| crystal | space group | method | result |
|---|---|---|---|
| Al$_{4}$AsO$_{3}$ | I4/mmm | GGA-PBEsol | volume of the conventional unit cell 210.9 Å³; number of atoms in the cell 16; volume per atom 13.18 Å³ |
| Zn$_{2}$Na$_{4}$Cs$_{2}$O$_{5}$ | P4$_{2}$/mnm | r2SCAN+rVV10 | volume of the conventional unit cell (Z = 2) 436.5 Å³ |